DFT results

* orthorhombic lithium nickel fluoride (LiNiF4) (No. 35): r²SCAN+U magnetic moment per atom 0.00 μB/atom
* tetragonal BaSn2SeI4 (No. 140): r²SCAN+rVV10 mass density 5.71 g/cm³, decomposition energy (negative if stable) 66 meV/atom, cohesive energy per atom 3.24 eV/atom